DFT (PBE) run on AlGa3Sb4 (space group P-43m, #215) finished: cell volume = 239.5 Å³, number of formula units Z = 1
r2SCAN meta-GGA run on CaTiN2 (space group Cmc21) finished: cell volume (16 atoms) = 221.0 Å³
r2SCAN meta-GGA run on Ba3SrSn2O8 (space group Amm2, #38) finished: cell volume = 450.7 Å³, number of formula units Z = 2
r2SCAN meta-GGA run on CdIn2GeAs4 (space group I-42m, #121) finished: cell volume (16 atoms) = 429.8 Å³
r2SCAN+rVV10 run on CsTlHfCl6 (space group P-31c, #163) finished: cell volume = 630.2 Å³, number of formula units Z = 2
HISS run on Sn2CSi5 (space group P-42m, #111) finished: cell volume (Z = 1) = 158.7 Å³, volume per atom = 19.84 Å³
r2SCAN+rVV10 run on MgHgSiS4 (space group I-4, #82) finished: cell volume (Z = 2) = 311.2 Å³
r2SCAN+rVV10 run on LaSbTe (space group Pnma, #62) finished: cell volume = 377.0 Å³, number of atoms in the cell = 12, volume per atom = 31.42 Å³